Computed values

ScBiSe (P4/nmm) / HSE06 / unit cell volume: 151.5 Å³ / number of formula units Z: 2
KNdCdCl6 (#163) / r²SCAN+rVV10 / unit cell volume: 549.4 Å³ / number of atoms in the cell: 18